First-principles data

| Formula | Symmetry | Case | Method | Remark | (2+/1+) double donor level above the valence band [eV] | (2+/1+) double donor level below the conduction band [eV] | (1+/0) donor level above the valence band [eV] | (1+/0) donor level below the conduction band [eV] |
|---|---|---|---|---|---|---|---|---|
| CuAsO4 | No. 12 | C substituting for O, Wyckoff site 4i, x = 0.44, y = 0, z = 0.14 | r²SCAN+rVV10 with HSE06 band edges | further charges may be stable | 1.15 | 1.00 | 1.80 | 0.35 |